{"compound": "Mn2 O6 Sn1 Ti1", "space_group": "No. 146", "method": "r2SCAN+U", "per-atom electron population of the occupied Mn(3d) states": 5.2, "barycentre of the filled part of the Mn 3d band referenced to the valence band edge Ev [eV]": -2.25, "per-atom electron population of the occupied Ti(3d) states": 1.9, "barycentre of the filled part of the Ti 3d band referenced to the valence band edge Ev [eV]": -4.30, "per-atom electron population of the occupied Sn(5s) states": 0.6, "barycentre of the filled part of the Sn 5s band referenced to the valence band edge Ev [eV]": -7.68}
{"compound": "C17H15BrO", "space_group": "No. 4", "method": "r2SCAN+rVV10", "per-atom electron population of the occupied C(2p) states": 2.8, "barycentre of the filled part of the C 2p band referenced to the valence band edge Ev [eV]": -4.79, "per-atom electron population of the occupied H(1s) states": 0.7, "barycentre of the filled part of the H 1s band referenced to the valence band edge Ev [eV]": -5.75, "per-atom electron population of the occupied O(2p) states": 4.7, "barycentre of the filled part of the O 2p band referenced to the valence band edge Ev [eV]": -4.42}
{"compound": "Cs4 Np3 O12 Pb1", "space_group": "No. 229", "method": "r2SCAN+U", "per-atom electron population of the occupied Cs(5p) states": 5.9, "barycentre of the filled part of the Cs 5p band referenced to the valence band edge Ev [eV]": -6.20, "per-atom electron population of the occupied Pb(6s) states": 1.8, "barycentre of the filled part of the Pb 6s band referenced to the valence band edge Ev [eV]": -5.85, "per-atom electron population of the occupied Pb(6p) states": 0.9, "barycentre of the filled part of the Pb 6p band referenced to the valence band edge Ev [eV]": -3.55}
{"compound": "Co1 Pd2 Sc3", "space_group": "No. 123", "method": "DFT-r2SCAN", "per-atom electron population of the occupied Sc(3d) states": 1.8, "occupied Sc 3d band center relative to the Fermi level [eV]": -2.19, "per-atom electron population of the occupied Co(3d) states": 7.9, "occupied Co 3d band center relative to the Fermi level [eV]": -2.04, "per-atom electron population of the occupied Pd(4d) states": 9.3, "occupied Pd 4d band center relative to the Fermi level [eV]": -3.68}
{"compound": "Ba2 O6 Re1 Sr1", "space_group": "No. 148", "method": "DFT-r2SCAN", "per-atom electron population of the occupied Ba(5p) states": 5.9, "barycentre of the filled part of the Ba 5p band referenced to the valence band edge Ev [eV]": -13.27, "per-atom electron population of the occupied Re(5d) states": 4.0, "barycentre of the filled part of the Re 5d band referenced to the valence band edge Ev [eV]": -6.24, "per-atom electron population of the occupied O(2p) states": 5.1, "barycentre of the filled part of the O 2p band referenced to the valence band edge Ev [eV]": -4.25}
{"compound": "Au1 In1 La2 Te5", "space_group": "No. 36", "method": "r2SCAN+rVV10", "per-atom electron population of the occupied La(5d) states": 1.9, "per-atom electron population of the occupied La(4f) states": 0.2, "barycentre of the filled part of the La 4f band referenced to the valence band edge Ev [eV]": -1.50, "per-atom electron population of the occupied Au(5d) states": 9.7, "barycentre of the filled part of the Au 5d band referenced to the valence band edge Ev [eV]": -4.37, "per-atom electron population of the occupied In(5s) states": 1.1}
{"compound": "Ga1 Ge3 Hf1 Sc1", "space_group": "No. 38", "method": "DFT-r2SCAN", "per-atom electron population of the occupied Sc(3d) states": 2.0, "occupied Sc 3d band center relative to the Fermi level [eV]": -1.95, "per-atom electron population of the occupied Hf(5d) states": 3.2, "occupied Hf 5d band center relative to the Fermi level [eV]": -2.65, "per-atom electron population of the occupied Ga(4s) states": 1.1, "occupied Ga 4s band center relative to the Fermi level [eV]": -6.18}
{"compound": "Te4 Ti3", "space_group": "No. 12", "method": "r2SCAN+rVV10", "per-atom electron population of the occupied Ti(3d) states": 2.9, "occupied Ti 3d band center relative to the Fermi level [eV]": -1.88, "per-atom electron population of the occupied Te(5s) states": 1.8, "occupied Te 5s band center relative to the Fermi level [eV]": -11.76, "per-atom electron population of the occupied Te(5p) states": 4.5, "occupied Te 5p band center relative to the Fermi level [eV]": -3.44}